r²SCAN run on PtRh2Hf in P4/mmm finished: interband ε2 (0.5 eV) = 15, interband ε2 (0.75 eV) = 35, interband ε2 (1 eV) = 36, interband ε2 (1.25 eV) = 29, interband ε2 (1.5 eV) = 28, interband ε2 (2 eV) = 15
r²SCAN+rVV10 run on C7H9N3O in P2_1/c finished: energy above hull = 180 meV/atom, cohesive energy = 4.78 eV/atom, density = 1.45 g/cm³
HSE run on SnLi2Cl6 in P-31m finished: theoretical layer band gap = 4.79 eV
r²SCAN + SOC run on PdCuRbSe5 in P2_1/m finished: r2SCAN gap with the coupling = 1.13 eV
PET-OMat-S (machine-learned potential) run on Cu4AuRu in Pmmm finished: volume = 13.3 Å³ per atom
r²SCAN run on Sb in place of Si at the interface of C54-TiSi2(010) on Si(001), 1.35×10¹⁴ per cm² (remark: an idealized interface; this method failed its lab check) finished: shift of the electron barrier (doped less clean) = -0.10 eV
r²SCAN run on Hg9Cd3Mg3PTe14 in Cm finished: theoretical widest gap near the Fermi level = 0.219 eV, theoretical gap between filled and empty levels = 0.000 eV
r²SCAN + SOC run on Sn3In2S7 in P2_1/m, conduction-band electrons (remark: The undoped crystal's own electrons and holes change the coefficient by 10 μV/K or more up to 10¹⁸ per cm³ at 600 K and up to 10¹⁹ at 900 K, and the second set's often at heavier doping and lower temperature too. Those values hang on the gap, and on giving electrons and holes the same relaxation time. r2SCAN usually makes a gap too narrow. HSE06 gives these bands a gap of 1.02 eV) finished: highest power factor over relaxation time (300 K) = 9.9 ×10¹⁰ W/(m K² s), highest power factor over relaxation time (600 K) = 19 ×10¹⁰ W/(m K² s), highest power factor over relaxation time (900 K) = 23 ×10¹⁰ W/(m K² s)
r²SCAN run on Ir3O7 in C2/c finished: largest atomic moment = 0.26 μB, magnetisation = 0.00 T, size of the spin polarisation at Fermi level = 0.00 %, lead of parallel spins over the best other order = -8 meV per magnetic atom
r²SCAN run on LaMgAg2 in Fm-3m finished: plasma frequency = 4.98 eV, rms Fermi velocity = 4.29 ×10⁵ m/s, resistivity times mean free path = 10.0 ×10⁻¹⁶ Ω m²
r²SCAN+rVV10 run on NaH3S in Pmc2_1 finished: field gradient Vzz (Na) = 2.33 ×10²¹ V/m², field gradient's asymmetry (Na) = 0.04, quadrupole coupling size (Na) = 5.85 MHz, highest NQR line (Na) = 2.93 MHz, field gradient Vzz (S) = 18.4 ×10²¹ V/m², field gradient's asymmetry (S) = 0.01
r²SCAN run on Al3PdIr2Sc3 in P-62m finished: field gradient Vzz (Sc) = 2.06 ×10²¹ V/m², field gradient's asymmetry (Sc) = 0.75, quadrupole coupling size (Sc) = 10.9 MHz, highest NQR line (Sc) = 2.21 MHz, field gradient Vzz (Al) = -0.63 ×10²¹ V/m², field gradient's asymmetry (Al) = 0.86
r²SCAN with HSE06 band edges run on tetragonal MgF2, V_F center finished: transition level above valence band (+1/0) = 6.97 eV, transition level below conduction band (+1/0) = 2.50 eV, transition level above valence band (0/-1) = 8.29 eV, transition level below conduction band (0/-1) = 1.18 eV
r²SCAN run on PdBaN in P4_2/mmc finished: mean Bader charge (Ba) = 1.36 e, mean Bader charge (Pd) = -0.08 e, mean Bader charge (N) = -1.27 e
r²SCAN+rVV10 with HSE06 band edges run on WO2Cl2 in Pmc2_1, N_O center, position 2a, x/a = 0, y/b = 0.49, z/c = 0.48 finished: transition level above valence band (0/-1) = 1.54 eV, transition level below conduction band (0/-1) = 1.65 eV
r²SCAN+U run on Ac5W2O12 in P1 finished: mean Bader charge (Ac) = 2.28 e, mean Bader charge (W) = 2.62 e, mean Bader charge (O) = -1.39 e
r²SCAN run on Rh12Zr2Si7 in P-3 finished: absorption of a small sphere in water (400 to 700 nm) = 15 μm²/μm³, absorption of a small sphere in water (700 to 1350 nm) = 3.9 μm²/μm³
HISS run on Al2Ga3P2Sb3 in R3m finished: volume = 24.9 Å³ per atom
GGA-PBEsol run on Heusler MgNi2In in Fm-3m finished: density of states within about 0.4 eV of the Fermi level = 0.587 states/eV per atom
HSE run on Al2SiTe in I-42d, V_Te center finished: transition level above valence band (+2/0) = 0.70 eV, transition level below conduction band (+2/0) = 0.88 eV
r²SCAN+U run on PdCu2O4 in C2/m finished: formation energy = -0.60 eV per atom
r²SCAN+U run on FeAlO4 in I41md finished: nearest neighbours (Fe–O) = 1.80 Å, nearest neighbours (Al–O) = 1.86 Å
r²SCAN run on Zn2Cu3Sr2 in C2/m finished: interband ε2 (0.5 eV) = 52, interband ε2 (0.75 eV) = 47, interband ε2 (1 eV) = 34, interband ε2 (1.25 eV) = 21, interband ε2 (1.5 eV) = 12, interband ε2 (2 eV) = 7.7
r²SCAN run on W3Mo in R-3m finished: permittivity at 633 nm (ε1) = 6.7, permittivity at 633 nm (ε2) = 28